Simulation summary

Task: estimate the r2SCAN meta-GGA result for DyAuAl [Pnma].
Answer: width of the hyperbolic region 0.00 eV and absorptive part ε_2 of the interband dielectric function averaged from 800 to 2500 nm 33

Q: What does r2SCAN meta-GGA give for Ni2Zn2Ga [C2/m]?
A: The width of the hyperbolic region is 0.00 eV and the absorptive part ε_2 of the interband dielectric function averaged from 800 to 2500 nm is 20.

Q: What does r²SCAN+rVV10 give for La6As3Te2Se [C2/m]?
A: The width of the hyperbolic region is 0.00 eV and the absorptive part ε_2 of the interband dielectric function averaged from 800 to 2500 nm is 3.7.

Task: estimate the r2SCAN meta-GGA result for Zr6InBi2 [P-62m].
Answer: width of the hyperbolic region 0.00 eV and absorptive part ε_2 of the interband dielectric function averaged from 800 to 2500 nm 33

Task: estimate the r2SCAN meta-GGA result for NaCuSe3 [C2/c].
Answer: width of the hyperbolic region 0.00 eV and absorptive part ε_2 of the interband dielectric function averaged from 800 to 2500 nm 19

Task: estimate the r²SCAN+rVV10 result for In4I4Br [C2/m].
Answer: width of the hyperbolic region 0.00 eV and absorptive part ε_2 of the interband dielectric function averaged from 800 to 2500 nm 4.5

Q: What does r2SCAN meta-GGA give for Sr2Rh3PdSn4 [P-4m2]?
A: The width of the hyperbolic region is 0.00 eV and the absorptive part ε_2 of the interband dielectric function averaged from 800 to 2500 nm is 38.

Task: estimate the r2SCAN meta-GGA result for BaPt4Ge [C2/m].
Answer: width of the hyperbolic region 0.00 eV and absorptive part ε_2 of the interband dielectric function averaged from 800 to 2500 nm 41

Task: estimate the r2SCAN meta-GGA result for La2Pd4Ge3Sb [P-4m2].
Answer: width of the hyperbolic region 0.00 eV and absorptive part ε_2 of the interband dielectric function averaged from 800 to 2500 nm 30

Q: What does r2SCAN meta-GGA give for Y3ScAg4 [P4/mmm]?
A: The width of the hyperbolic region is 0.00 eV and the absorptive part ε_2 of the interband dielectric function averaged from 800 to 2500 nm is 28.

Task: estimate the r2SCAN meta-GGA result for LaTaAsO [P4/nmm].
Answer: width of the hyperbolic region 0.45 eV and absorptive part ε_2 of the interband dielectric function averaged from 800 to 2500 nm 1.5

Task: estimate the r2SCAN meta-GGA result for Sr2Pd3AuAl4 [P-4m2].
Answer: width of the hyperbolic region 0.00 eV and absorptive part ε_2 of the interband dielectric function averaged from 800 to 2500 nm 43

Task: estimate the r2SCAN meta-GGA result for Pd8Pt2Bi [C2/m].
Answer: width of the hyperbolic region 0.00 eV and absorptive part ε_2 of the interband dielectric function averaged from 800 to 2500 nm 68

Q: What does r2SCAN meta-GGA give for Ca4Cu3In [Pmm2]?
A: The width of the hyperbolic region is 0.00 eV and the absorptive part ε_2 of the interband dielectric function averaged from 800 to 2500 nm is 33.

Task: estimate the r2SCAN meta-GGA result for CaMg3Al2 [C2/m].
Answer: width of the hyperbolic region 0.00 eV and absorptive part ε_2 of the interband dielectric function averaged from 800 to 2500 nm 54

Q: What does r2SCAN meta-GGA give for Ni6In2C [P4/mmm]?
A: The width of the hyperbolic region is 0.00 eV and the absorptive part ε_2 of the interband dielectric function averaged from 800 to 2500 nm is 42.

Q: What does r2SCAN meta-GGA give for Ba2NiRh3Sn4 [P-4m2]?
A: The width of the hyperbolic region is 0.00 eV and the absorptive part ε_2 of the interband dielectric function averaged from 800 to 2500 nm is 34.

Task: estimate the r2SCAN meta-GGA result for La2Pt3Zn4In [P-4m2].
Answer: width of the hyperbolic region 0.00 eV and absorptive part ε_2 of the interband dielectric function averaged from 800 to 2500 nm 38

Q: What does r2SCAN meta-GGA give for Ag6ZnAl5 [C2/m]?
A: The width of the hyperbolic region is 0.00 eV and the absorptive part ε_2 of the interband dielectric function averaged from 800 to 2500 nm is 35.

Task: estimate the r²SCAN+rVV10 result for Ba2IrSi [R3m].
Answer: width of the hyperbolic region 0.00 eV and absorptive part ε_2 of the interband dielectric function averaged from 800 to 2500 nm 22

Task: estimate the r2SCAN meta-GGA result for BaPd3In2 [Cmcm].
Answer: width of the hyperbolic region 0.00 eV and absorptive part ε_2 of the interband dielectric function averaged from 800 to 2500 nm 37

Task: estimate the r2SCAN meta-GGA result for Sr2RhCu3Sb4 [P-4m2].
Answer: width of the hyperbolic region 0.00 eV and absorptive part ε_2 of the interband dielectric function averaged from 800 to 2500 nm 34

Q: What does r2SCAN meta-GGA give for LaRh5 [Imma]?
A: The width of the hyperbolic region is 0.00 eV and the absorptive part ε_2 of the interband dielectric function averaged from 800 to 2500 nm is 67.

Task: estimate the r2SCAN meta-GGA result for Mg4PdPt2Au [R-3m].
Answer: width of the hyperbolic region 0.00 eV and absorptive part ε_2 of the interband dielectric function averaged from 800 to 2500 nm 30

Q: What does r2SCAN meta-GGA give for HoGa3 [R-3m]?
A: The width of the hyperbolic region is 0.00 eV and the absorptive part ε_2 of the interband dielectric function averaged from 800 to 2500 nm is 68.

Task: estimate the r2SCAN meta-GGA result for Ti4Nb4Ir [I4/mmm].
Answer: width of the hyperbolic region 0.00 eV and absorptive part ε_2 of the interband dielectric function averaged from 800 to 2500 nm 60

Task: estimate the r2SCAN meta-GGA result for Y3NiPt2 [P21/m].
Answer: width of the hyperbolic region 0.00 eV and absorptive part ε_2 of the interband dielectric function averaged from 800 to 2500 nm 35

Q: What does r2SCAN meta-GGA give for ScTiGa [P4/nmm]?
A: The width of the hyperbolic region is 0.00 eV and the absorptive part ε_2 of the interband dielectric function averaged from 800 to 2500 nm is 32.

Task: estimate the r2SCAN meta-GGA result for Ru3RhAl4 [P4/mmm].
Answer: width of the hyperbolic region 0.00 eV and absorptive part ε_2 of the interband dielectric function averaged from 800 to 2500 nm 15

Q: What does r2SCAN meta-GGA give for Ca2LaZn2Ga2 [R-3m]?
A: The width of the hyperbolic region is 0.00 eV and the absorptive part ε_2 of the interband dielectric function averaged from 800 to 2500 nm is 30.

Q: What does r2SCAN meta-GGA give for YRhSi2 [Cmcm]?
A: The width of the hyperbolic region is 0.00 eV and the absorptive part ε_2 of the interband dielectric function averaged from 800 to 2500 nm is 24.

Q: What does r2SCAN meta-GGA give for Mg3PtIn [C2/m]?
A: The width of the hyperbolic region is 0.00 eV and the absorptive part ε_2 of the interband dielectric function averaged from 800 to 2500 nm is 44.